DFT results

formula & symmetry & theory & reflectivity (450 nm) [%] & reflectivity (550 nm) [%] & reflectivity (633 nm) [%] & reflectivity (650 nm) [%] \\
\hline
ZnCo$_2$Y$_2$ & Immm, No. 71 & DFT (r2SCAN) & 54 & 51 & 54 & 54 \\
Rb2Sn2BiP & P3m1 & r2SCAN+rVV10 & 39 & 40 & 36 & 35 \\
Sc4Ru3Pt & R-3m & DFT (r2SCAN) & 37 & 46 & 48 & 50 \\
RhZr$_3$Se & Cmcm, No. 63 & DFT (r2SCAN) & 43 & 51 & 53 & 55 \\
Sr3Pt4Sb4 & Immm & r2SCAN+rVV10 & 34 & 40 & 41 & 42 \\
PtIr$_3$V$_2$ & Cmmm, No. 65 & DFT (r2SCAN) & 68 & 65 & 65 & 65 \\
YHfZn4 & Pmmm & DFT (r2SCAN) & 37 & 48 & 55 & 56 \\
Zr2Pt9Ga & P4/mmm & DFT (r2SCAN) & 59 & 58 & 59 & 60 \\